DFT results

crystal & space group & functional & formation energy [eV per atom] \\
\hline
Ca3Sc2S5 & C2/m & r²SCAN+rVV10 & -2.31 \\